{"compound": "PbBe2(BO3)2", "space_group": "P-1", "method": "r²SCAN", "r2SCAN gap without the coupling [eV]": 3.98}
{"compound": "CsLiMgS2", "space_group": "C2/m", "method": "r²SCAN", "r2SCAN gap without the coupling [eV]": 3.87}
{"compound": "AuClF2", "space_group": "Pnna", "method": "r²SCAN", "r2SCAN gap without the coupling [eV]": 2.08}
{"compound": "BaMg2V2O8", "space_group": "R-3", "method": "r²SCAN", "r2SCAN gap without the coupling [eV]": 4.07}
{"compound": "KLaSiS4", "space_group": "P21", "method": "r²SCAN", "r2SCAN gap without the coupling [eV]": 3.08}
{"compound": "C2H2BF3IN", "space_group": "P21/c", "method": "r²SCAN", "r2SCAN gap without the coupling [eV]": 3.09}
{"compound": "C30H28B2N2O4", "space_group": "P-1", "method": "r²SCAN", "r2SCAN gap without the coupling [eV]": 2.58}
{"compound": "C22H20CdN6O10", "space_group": "P-1", "method": "r²SCAN", "r2SCAN gap without the coupling [eV]": 2.61}
{"compound": "C8H3ClO3", "space_group": "P-1", "method": "r²SCAN", "r2SCAN gap without the coupling [eV]": 2.85}
{"compound": "NaBiWO4(SeO4)", "space_group": "I-4", "method": "r²SCAN", "r2SCAN gap without the coupling [eV]": 4.20}
{"compound": "Fr2SnAt2Cl2", "space_group": "I4/mmm", "method": "r²SCAN", "r2SCAN gap without the coupling [eV]": 1.70}
{"compound": "Ba2(CN2)BrCl", "space_group": "Cm", "method": "r²SCAN", "r2SCAN gap without the coupling [eV]": 4.44}
{"compound": "KGeH3", "space_group": "P21/m", "method": "r²SCAN", "r2SCAN gap without the coupling [eV]": 2.65}
{"compound": "Cs2WBr4F2", "space_group": "I4/mmm", "method": "r²SCAN", "r2SCAN gap without the coupling [eV]": 0.58}
{"compound": "Cs3OCl", "space_group": "Pnma", "method": "r²SCAN", "r2SCAN gap without the coupling [eV]": 2.40}
{"compound": "Ba7Ti2Ta4O21", "space_group": "R-3m", "method": "r²SCAN", "r2SCAN gap without the coupling [eV]": 3.34}
{"compound": "TlMgAuSe2", "space_group": "P2/c", "method": "r²SCAN", "r2SCAN gap without the coupling [eV]": 1.53}
{"compound": "NH4B5O6(OH)4·2H2O", "space_group": "Aea2", "method": "r²SCAN", "r2SCAN gap without the coupling [eV]": 6.34}
{"compound": "Ba(OH)Br·2H2O", "space_group": "P4/nmm", "method": "r²SCAN", "r2SCAN gap without the coupling [eV]": 5.49}
{"compound": "PaSbS4", "space_group": "C2/m", "method": "r²SCAN", "r2SCAN gap without the coupling [eV]": 1.19}